Computed values

CdC2O2N2H6I2 [P-1], (01-2) slab by r²SCAN+rVV10 => surface energy γ 0.2 J m⁻²